First-principles data

Ba6Sb2I3Cl in C2/m was studied in r²SCAN+rVV10, where its resistivity × MFP, worst axis equals 43.5 ×10⁻¹⁶ Ω m².
Au₂In₃ in P6₃/mmc was studied in DFT-r2SCAN, where its resistivity × MFP, worst axis equals 15.2 ×10⁻¹⁶ Ω m².
AgGa5Bi in P4/mmm was studied in DFT-r2SCAN, where its resistivity × MFP, worst axis equals 9.94 ×10⁻¹⁶ Ω m².
FeRh₉Zn₂ in P4/mmm was studied in DFT-r2SCAN, where its resistivity × MFP, worst axis equals 9.90 ×10⁻¹⁶ Ω m² and its current spin polarisation P equals 20 %.